DFT results

* ScCrC₂ (space group Pmmn): DFT (r2SCAN) cell volume V (Z = 4) 165.1 Å³, volume per atom 10.32 Å³
* CuSnF₆ (space group P1̄): optB86b-vdW cell volume V (8 atoms) 104.6 Å³